Simulation summary

r²SCAN predicts that D019 La3Al has a formation energy relative to the convex hull of 0.0 meV atom⁻¹, an atomisation energy per atom of 4.11 eV atom⁻¹, a D(E_F) of 1.15 per eV per atom, a Sommerfeld parameter γ from the bare DOS at E_F of 10.80 mJ/(mol K²) and a theoretical density of 5.95 g cm⁻³. When it is measured, the density is 5.971 g/cm³ (hexagonal, X-ray density). r²SCAN predicts that HfTi4Mn5 [P4/mmm] has a formation energy relative to the convex hull of 34 meV atom⁻¹, an atomisation energy per atom of 4.22 eV atom⁻¹, a D(E_F) of 0.95 per eV per atom, a Sommerfeld parameter γ from the bare DOS at E_F of 22.3 mJ/(mol K²), a theoretical density of 7.13 g cm⁻³ and a formation energy with SOC of -0.100 eV atom⁻¹. r²SCAN gives Sc10As3Se3 [P-62m] a formation energy relative to the convex hull of 105 meV atom⁻¹, an atomisation energy per atom of 4.75 eV atom⁻¹, a D(E_F) of 0.47 per eV per atom, a Sommerfeld parameter γ from the bare DOS at E_F of 17.8 mJ/(mol K²) and a theoretical density of 4.90 g cm⁻³. r²SCAN predicts that Mg6Ir3Zn intermetallic [C2/m] has a formation energy relative to the convex hull of 84 meV atom⁻¹, an atomisation energy per atom of 3.61 eV atom⁻¹, a D(E_F) of 0.43 per eV per atom, a Sommerfeld parameter γ from the bare DOS at E_F of 10.2 mJ/(mol K²), a theoretical density of 7.47 g cm⁻³ and a formation energy with SOC of -0.297 eV atom⁻¹.